Computed values

r2SCAN meta-GGA predicts that ZrMoO5 in C2/c has an effective electron mass at 4° to the a* axis of 0.69 m_e, an electron effective mass along [010] of 1.7 m_e and an electron effective mass along a direction 4° from [001] of 2.7 m_e.

r2SCAN+rVV10 gives tetragonal ordered Cs₀.₇₅Rb₀.₂₅H in No. 139 an effective mass of conduction electrons within the a–b plane of 0.54 m_e and an effective mass of electrons along the crystallographic c axis of 0.50 m_e.

r2SCAN+rVV10 predicts that LaBiSe3 in Cmcm has an electron effective mass along the a axis of 0.38 m_e, an electron effective mass along [010] of 0.68 m_e and an effective mass of electrons along the crystallographic c axis of 2.9 m_e.

r2SCAN meta-GGA gives monoclinic CuMgSi₂O₆ in No. 15 an effective mass of electrons at an angle of 3° to the normal of the ab plane of 46 m_e and an electron effective mass along [010] of 47 m_e.